DFT results

| Compound | Space group | Case | Method | Remark | Result |
|---|---|---|---|---|---|
| Ba2CuZn3Sn4 | P-4m2 | - | DFT (r2SCAN) | - | field gradient Vzz (Ba) 2.99 ×10²¹ V/m²; field gradient's asymmetry (Ba) 0.80; quadrupole coupling size (Ba) 17.1 MHz; highest NQR line (Ba) 9.40 MHz; field gradient Vzz (Cu) -1.39 ×10²¹ V/m²; field gradient's asymmetry (Cu) 0.00 |
| Ba4CaZr5O15 | P4/mmm | - | DFT (r2SCAN) | - | field gradient Vzz (Ca) -0.142 ×10²¹ V/m²; field gradient's asymmetry (Ca) 0.00; quadrupole coupling size (Ca) 0.140 MHz; highest NQR line (Ca) 0.030 MHz |
| ZnBeGe₂N₄ | I-4, no. 82 | - | DFT (r2SCAN) | - | static dielectric constant 10 |
| AgAlCr₄S₈ | F-43m, no. 216 | - | r²SCAN shifted to the HSE06 gap | - | direct absorption at 589 nm 0.00 per μm; efficiency of an ideal solar cell 0.5 μm thick by direct absorption 14.3 % |
| YAlIrO₆ | P-31c, no. 163 | at T = 300 K | DFT (r2SCAN) | - | frequency below which heat is carried (50%) 71 cm-1; frequency below which heat is carried (90%) 150 cm-1 |
| La₆Ge₂AsTe₃ | C2/m, no. 12 | - | r²SCAN+rVV10 | metallic, and in good metals electrons carry most of the heat | bulk over shear modulus 1.71; longitudinal sound speed 4.20 km/s; transverse sound speed 2.41 km/s; mean sound speed 2.67 km/s; Debye temperature 250 K; minimum lattice thermal conductivity 0.50 W/(m K) |
| AsS₅F | P1, no. 1 | - | r²SCAN and r²SCAN+rVV10 | signs depend on the cell's orientation | Pockels coefficient (r11) 0.28 pm/V; Pockels coefficient (r21) 0.18 pm/V; Pockels coefficient (r61) -0.15 pm/V; Pockels coefficient (r12) -0.11 pm/V; Pockels coefficient (r52) -0.11 pm/V; Pockels coefficient (r42) 0.01 pm/V |
| Ca₂Pt₄AgSi₃ | P-4m2, no. 115 | - | DFT (r2SCAN) | - | resistivity times mean free path along worst axis 21.9 ×10⁻¹⁶ Ω m² |
| RbTiSe2S | P-1 | - | DFT (r2SCAN) | - | r2SCAN gap without the coupling 0.74 eV |
| Ba₂CaSnS₄ | P2/m, no. 10 | - | r²SCAN+rVV10 | has imaginary modes | most imaginary phonon frequency -68 cm-1; highest phonon frequency 282 cm-1; highest longitudinal phonon frequency at gamma 282 cm-1 |
| Ba2InGaO5 | Imma | - | DFT (r2SCAN) | - | largest Pockels coefficient 0.00 pm/V; largest n3r 0.00 pm/V; largest n3r over the permittivity along the field 0.00 pm/V |
| K₂PaF₆ | P-62m, no. 189 | - | DFT (r2SCAN) | - | energy above hull 0.0 meV/atom; cohesive energy 5.21 eV/atom; density 5.03 g/cm³; formation energy with spin-orbit coupling -3.724 eV/atom |
| Hf₂ZrTa₂FeOs₆Ir₃Al₅(3-20) surface | P1, no. 1 | spin-unpolarized | DFT (r2SCAN) | may be polar | surface energy 2.8 J/m2 |
| SrCaSi | Pnma, no. 62 | at T = 300 K | DFT (r2SCAN) | - | lattice thermal conductivity 2.5 W/(m K); isotopically pure lattice thermal conductivity 2.5 W/(m K); lattice thermal conductivity in 100 nm grains 1.8 W/(m K); lattice thermal diffusivity 1.9 mm²/s; isochoric heat capacity 1.30 MJ/(m³ K); heat capacity weighted anharmonic linewidth percent of frequency 1.7 |
| Ga₂AlAs₃ | F222, no. 22 | - | PET-OMat-S (machine-learned potential) | - | volume 19 Å³/atom |
| LuPtAs | P6₃/mmc, no. 194 | - | DFT (r2SCAN) | - | unscreened plasma energy of free electrons 3.44 eV; least unscreened plasma energy over polarisations 2.78 eV; lowest plasmon 15.28 eV; sunlight absorbed by an opaque piece 51 %; daylight through a 10 nm film 35 %; width of hyperbolic range 0.12 eV |